Simulation summary

Crystal, Space group, Case, Functional, Result
B₀.₀₇₇Ga₀.₉₂₃P, F4̄3m, random alloy, DFT-r2SCAN, mean nearest-neighbour Ga–P distance 2.36 Å; mean nearest-neighbour B–P distance 2.06 Å
Hg0.629Zn0.371Te, F-43m, random alloy, r²SCAN+rVV10, mean nearest-neighbour Hg–Te distance 2.82 Å; mean nearest-neighbour Zn–Te distance 2.65 Å
Zr₀.₅Fe₀.₅Pt₃, Pm3̄m, random alloy, DFT-r2SCAN, mean nearest-neighbour Fe–Pt distance 2.78 Å; mean nearest-neighbour Zr–Pt distance 2.82 Å
Nb₂Al₀.₇₅In₀.₂₅C, P6₃/mmc, random alloy, DFT-r2SCAN, mean nearest-neighbour Nb–Al distance 2.91 Å; mean nearest-neighbour Nb–In distance 2.94 Å; ⟨dNN(Al–Al)⟩ 3.10 Å; mean nearest-neighbour Al–In distance 3.14 Å; ⟨dNN(In–In)⟩ 3.17 Å
Bi₀.₅Sb₀.₅Te, P3̄m1, random alloy, r²SCAN+rVV10, ⟨dNN(Sb–Sb)⟩ 2.90 Å; mean nearest-neighbour Sb–Bi distance 2.98 Å; mean nearest-neighbour Sb–Te distance 3.10 Å; ⟨dNN(Bi–Bi)⟩ 3.05 Å; mean nearest-neighbour Bi–Te distance 3.15 Å
Ag2Zn0.25Fe0.75SiS4, Pc, random alloy, DFT-r2SCAN, mean nearest-neighbour Zn–S distance 2.34 Å; mean nearest-neighbour Fe–S distance 2.33 Å
Ta0.476V1.524C, P-3m1, random alloy, DFT-r2SCAN, mean nearest-neighbour Ta–C distance 2.14 Å; mean nearest-neighbour V–C distance 2.04 Å
Co₂MnGa₀.₂₅Sb₀.₇₅, Fm3̄m, random alloy, DFT-r2SCAN, mean nearest-neighbour Co–Ga distance 2.53 Å; mean nearest-neighbour Co–Sb distance 2.56 Å
La₀.₂₅Y₀.₇₅CoO₃, Pnma, random alloy, r²SCAN+U, mean nearest-neighbour Y–O distance 2.43 Å; mean nearest-neighbour La–O distance 2.53 Å
Nb₂Al₀.₅Ga₀.₅C, P6₃/mmc, random alloy, DFT-r2SCAN, mean nearest-neighbour Nb–Al distance 2.85 Å; mean nearest-neighbour Nb–Ga distance 2.85 Å; ⟨dNN(Al–Al)⟩ 3.10 Å; mean nearest-neighbour Al–Ga distance 3.12 Å; ⟨dNN(Ga–Ga)⟩ 3.15 Å
SrRu₀.₇₅Zr₀.₂₅O₃, Pnma, random alloy, DFT-r2SCAN, mean nearest-neighbour Zr–O distance 2.07 Å; mean nearest-neighbour Ru–O distance 2.00 Å
V₀.₅Ti₁.₅AlC, P6₃/mmc, random alloy, DFT-r2SCAN, mean nearest-neighbour Ti–C distance 2.10 Å; mean nearest-neighbour V–C distance 2.03 Å